Computed values

IrMoNb$_6$ (space group Amm2) / r2SCAN / volume of the unit cell: 272.5 Å³ / number of atoms in the cell: 16 / volume per atom: 17.03 Å³
NbTiO$_4$ (space group I$\bar{4}$m2) / MACE-MPA-0 (machine-learned potential) / volume of the unit cell (12 atoms): 150.1 Å³
ScBi2O4I (space group P4/mmm) / r2SCAN / unit cell volume: 140.6 Å³ / number of formula units Z: 1
rhombohedral cesium germanium iodide / vdW-DF-cx / unit cell volume (hexagonal axes, 15 atoms): 618.4 Å³
InBiO$_4$ (space group P2/c) / r2SCAN / conventional cell volume (12 atoms): 156.7 Å³ / volume per atom: 13.06 Å³
InTi2C (space group R-3m) / r2SCAN / unit cell volume (hexagonal axes, 12 atoms): 180.8 Å³
B19 PtNb / r2SCAN / unit cell volume: 64.88 Å³ / number of atoms in the cell: 4
Zn2SiO4 (space group I4/mmm) / MACE-MPA-0 (machine-learned potential) / volume of the conventional unit cell (14 atoms): 133.0 Å³